Calculated properties

1. tetragonal La2ScPd3Sn4 (P-4m2): r2SCAN Drude plasma frequency 3.28 eV, Fermi-surface rms average of vF 4.87 ×10⁵ m/s, ρ0λ product 23.8 ×10⁻¹⁶ Ω m², ωp,min 1.48 eV, highest plasma frequency ωp in any direction 3.87 eV, resistivity–mean free path product along the best axis 17.4 ×10⁻¹⁶ Ω m²
2. cubic NaSrZnBi (F-43m): HSEsol calculated energy gap 0.40 eV
3. monoclinic TlUO2(HSeO3)(SeO3) (P21/c): r2SCAN E_f -1.65 eV/atom
4. cubic TaAl (Pm-3m): HSE06 calculated energy gap 0.00 eV; vs expt.: TaAl (phase not stated): band gap = 0 eV (metallic, no gap)
5. Pb2CdSnSe4 (R3m), (11-20) surface, 10.5 Å film: HSE12 calculated minimum vertical band gap 1.238 eV
6. monoclinic CoRh6Pt2 (C2/m): r2SCAN 3d orbital population per Co atom (occupied states) 7.5, normalized first moment of the occupied Co 3d projected density of states about EF -2.97 eV, 4d orbital population per Rh atom (occupied states) 8.2, normalized first moment of the occupied Rh 4d projected density of states about EF -2.99 eV, 5d orbital population per Pt atom (occupied states) 8.9, normalized first moment of the occupied Pt 5d projected density of states about EF -3.77 eV
7. ZnZrTa (Cmme), on the lattice of MgZrTa: PBEsol average nearest-neighbor distance 2.899 Å, average of the 14 shortest interatomic distances from the Zn site 3.174 Å
8. tetragonal Y3Ga2 (P4/mbm): r2SCAN interband ε2 at 3 eV 7.0, interband ε2 at 5 eV 9.2
9. tetragonal La2ScIr4Sb3 (P-4m2): r2SCAN reflectivity at 450 nm 46 %, reflectivity at 550 nm 44 %, reflectivity at 633 nm 41 %, reflectivity at 650 nm 41 %
10. β-Sn, +2.4% uniaxial strain along [001]: SCAN density of electronic states g(E) within roughly 0.2 eV on either side of the Fermi level 0.460 states/eV per atom, average vF 12.76 10⁵ m/s
11. hexagonal PbO (P63/mmc): r2SCAN frequency of the lowest Γ-point optical mode (negative values denote imaginary frequencies) -162.8 cm-1
12. trigonal In2GaPAs2 (P3m1): PBEsol E_f -0.22 eV/atom
13. tetragonal Ti2VSi2 (P4/mbm), -1% uniaxial strain along [110]: HSE06 calculated energy gap 0.00 eV
14. tetragonal BiAuOTe (P4/nmm): r2SCAN distance to the convex hull 99 meV/atom, E_coh per atom 3.23 eV/atom, crystal density 10.83 g cm⁻³, formation energy E_f calculated with spin–orbit coupling (SOC) -0.420 eV/atom
15. ZrAlSi glass (atomic ratio Zr:Al:Si = 51:28:21): r2SCAN (remark: a learned potential made the glass; this method failed its lab check) thermal conductivity at 100 K 1.48 W m-1 K-1, thermal conductivity at 150 K 2.10 W m-1 K-1, thermal conductivity at 200 K 2.69 W m-1 K-1, thermal conductivity at 250 K 3.27 W m-1 K-1, thermal conductivity at 400 K 5.06 W m-1 K-1, thermal conductivity at 500 K 6.26 W m-1 K-1
16. Rb2FeO4 (Pnma): r2SCAN total magnetic moment per atom 0.00 μB per atom
17. orthorhombic Ca6Au5Ga (Immm): r2SCAN volume per atom 23.6 Å³ per atom
18. rhombohedral Ag3NSeO3 (R3c), Ag self-interstitial (Ag_i): r2SCAN with HSE06 band edges (0/+) defect level above the top of the valence band 1.77 eV, (0/+) defect level below the bottom of the conduction band 0.08 eV
19. cubic Cd3SbCl3 (Pm-3m): PET-OMat-S (machine-learned potential) E_f -0.74 eV/atom
20. monoclinic GaBP2 (Cm): WC (remark: doubtful: it includes the strain energy of another functional's geometry) E_f -0.21 eV/atom
21. orthorhombic IrPdO4 (Cmmm), +2.25% biaxial strain in the (001) plane: AM05 density of electronic states g(E) within roughly 0.2 eV on either side of the Fermi level 0.834 states/eV per atom, largest atomic spin magnetic moment 0.000 Bohr magnetons
22. Ti2AlN(0001) [P63/mmc]/K2SO4(001) [Pnma], coincidence cell 2: r2SCAN+rVV10 with HSE06 band edges (remark: this method failed a lab check: a barrier's change between two metals on one substrate) φBn 1.76 eV, φBp 5.83 eV
23. orthorhombic Cd2SnSe2S2 (Fmm2): r2SCAN volume per atom 28.4 Å³ per atom
24. triclinic K2Ba8O8(O2) (P1), neutral O-site vacancy (V_O): r2SCAN+rVV10 total magnetic moment change ΔM upon vacancy formation 0.00 Bohr magnetons
25. Ag5BrI4 (I4/mmm), -1% biaxial strain in the (110) plane: PBEsol energy difference ΔE with respect to the unstrained lattice 1.346 meV/atom, avg. in-plane stress (+ = tension) -0.854 GPa
26. monoclinic La3Cu2Si4 (C2/m): r2SCAN G-modulus 61.6 GPa, elastic modulus (E) 151 GPa, Poisson's ratio 0.22, crystal density 5.63 g cm⁻³, bulk modulus (K) 90.3 GPa, universal anisotropy index A^U 0.14
27. amorphous InSnSe (atomic ratio In:Sn:Se = 14:8:78): r2SCAN+rVV10 (remark: a learned potential made the glass) dielectric constant (electronic part) 8.44, static dielectric constant κ 14.0
28. rhombohedral ordered In0.25Al0.75P0.25Sb0.75 (R3m), on the lattice of GaAl3PSb3: r2SCAN+SOC calculated minimum vertical band gap 0.627 eV
29. hexagonal CrRhAs (P-62m), spins up-up-down: PBEsol average nearest-neighbor distance 2.488 Å
30. monoclinic NiPdSn (P21/m): r2SCAN G-modulus 39.9 GPa, elastic modulus (E) 109 GPa, Poisson's ratio 0.37, crystal density 10.1 g cm⁻³, bulk modulus (K) 135 GPa, universal anisotropy index A^U 1.3
31. (N2H6)Br2·2H2O (P21/c): r2SCAN+rVV10 dNN(H–O) 0.98 Å, dNN(N–H) 1.05 Å, dNN(H–Br) 2.21 Å
32. rhombohedral HgNiF6 (R-3): r2SCAN with spin–orbit coupling valence-band spin splitting 0.00 meV, valence-band spin-splitting coefficient α 0.00 eV Å, CB spin splitting 0.00 meV, spin-splitting coefficient α for conduction electrons 0.00 eV Å